Simulation summary

r²SCAN+rVV10 predicts that hexagonal cesium osmium nitride (Cs3OsN3) (P6_3/m, No. 176) has a me* in the ab plane of 5.3 m0 and an electron m* (∥ c) of 3.2 m0.
r²SCAN predicts that orthorhombic Au-Cd-Zn compound Au4Cd3Zn (Pmma, No. 51) has a current spin polarization P (majority minus minority) of 0.00 %, a lowest Drude plasma frequency in any crystal direction of 7.36 eV, a largest principal plasma frequency of 8.47 eV, a resistivity–mean free path product of 10.6 10⁻¹⁶ Ω m², a resistivity–mean free path product along the most favorable axis of 9.6 10⁻¹⁶ Ω m² and a ρ0λ along the worst transport axis of 12.3 10⁻¹⁶ Ω m².
r²SCAN + SOC predicts that holes in tetragonal CaC4O4 (I4_1/amd, No. 141) has a Seebeck coefficient α for a doping density of 1e+18/cm³ at 900 K of 844 μV K⁻¹, a Seebeck coefficient α for a doping density of 1e+19/cm³ at 900 K of 645 μV K⁻¹, a Seebeck coefficient α for a doping density of 1e+20/cm³ at 900 K of 447 μV K⁻¹ and a Seebeck coefficient α for a doping density of 1e+21/cm³ at 900 K of 247 μV K⁻¹.
HSE predicts that the Ca_Hf-Mg_Hf complex in m-HfO2 (remark: the host may rearrange around Ca_Hf–Mg_Hf(0); shallow levels aren't counted) has a maximum stable defect charge q of 0 e.